GGA-PBEsol run on GaIn₂N₄Sb (P3m1) finished: unit-cell volume = 121.0 Å³, number of atoms in the cell = 8
GGA-PBEsol run on GaMn₂Ru (P4/mmm) (remark: not the ground state) finished: unit cell volume (Z = 1) = 50.20 Å³